Within r2SCAN, ScHfInGa in P4mm is found to have a reflectance at 450 nm of 48 %, a reflectance at 550 nm of 51 %, a reflectance at 633 nm of 49 % and a reflectance at 650 nm of 49 %.

Within r2SCAN, Y<sub>2</sub>Ni<sub>7</sub>P<sub>4</sub> in Pmn2<sub>1</sub> is found to have a mean Bader effective charge Q<sub>B</sub> of Y of 1.75 e, a mean Bader effective charge Q<sub>B</sub> of Ni of -0.05 e and a mean Bader effective charge Q<sub>B</sub> of P of -0.78 e.

Ba<sub>2</sub>AgCuSb<sub>2</sub> in P-6m2 was studied in PBEsol, where its softest optical mode frequency at q = 0 (negative if unstable) equals 57.33 cm^-1.

MnPuF<sub>6</sub> in Fm-3m was studied in r2SCAN+U, where its shortest Mn–F bond length equals 2.08 Å and its shortest Pu–F bond length equals 2.17 Å.

A neutral vacant sulfur site in ordered GeSe<sub>0.875</sub>S<sub>0.125</sub> in P-1 (at the S-rich extreme) was studied in r2SCAN+rVV10, where its E<sub>f</sub> (unrelaxed) equals 2.85 eV and its net moment change equals 0.0 Bohr magnetons.

Mg6AuIn in P-6m2 was studied in r2SCAN, where its g(E<sub>F</sub>) equals 0.30 per eV per atom.

Within r2SCAN, BaPd2Ge2 in I4/mmm is found to have a plasma energy of 4.83 eV, a Fermi velocity v<sub>F</sub> (rms) of 5.88 ×10⁵ m/s, a product of resistivity and mean free path of 13.3 ×10⁻¹⁶ Ω m², a ħω_p,min of 3.85 eV, a largest principal value of ω<sub>p</sub> of 5.25 eV and a figure of merit ρλ along the optimal transport axis of 10.7 ×10⁻¹⁶ Ω m².

Within r2SCAN+SOC, holes in BiInO<sub>4</sub> in P2/c (remark: The undoped crystal's own electrons and holes change the coefficient by 10 μV/K or more up to 10¹⁹ per cm³ at 300 K, up to 10²⁰ at 600 K and up to 10²¹ at 900 K, and the second set's often at heavier doping and lower temperature too. Those values, of which some even have their sign reversed, hang on the gap, and on giving electrons and holes the same relaxation time. r2SCAN usually makes a gap too narrow. HSE06 gives these bands a gap of 1.16 eV) is found to have a (S²σ/τ)_max at T = 300 K of 23 ×10¹⁰ W/(m K² s), a (S²σ/τ)_max at T = 600 K of 29 ×10¹⁰ W/(m K² s) and a (S²σ/τ)_max at T = 900 K of 27 ×10¹⁰ W/(m K² s).

NbRu<sub>2</sub>Al<sub>6</sub> in Fmmm was studied in PET-OMat-S (machine-learned potential), where its E<sub>form</sub> equals -0.4 eV atom⁻¹.

Within r2SCAN, La<sub>3</sub>CoAg in Pnma is found to have a g(E<sub>F</sub>) of 0.79 per eV per atom.

Within HSE06, Br on S's site in Rb2S2 in P-62m (site 4h at 1/3 2/3 0.18) is found to have a (-/+) thermodynamic transition level above the valence band edge of 1.04 eV and a (-/+) thermodynamic transition level below the conduction band edge of 1.64 eV.

Within r2SCAN, Ca<sub>3</sub>Rh<sub>2</sub>P<sub>3</sub> in Cmcm is found to have a plasma energy of 2.15 eV, a Fermi velocity v<sub>F</sub> (rms) of 3.05 ×10⁵ m/s, a product of resistivity and mean free path of 35.6 ×10⁻¹⁶ Ω m², a ħω_p,min of 1.25 eV, a largest principal value of ω<sub>p</sub> of 2.88 eV and a figure of merit ρλ along the optimal transport axis of 22.4 ×10⁻¹⁶ Ω m².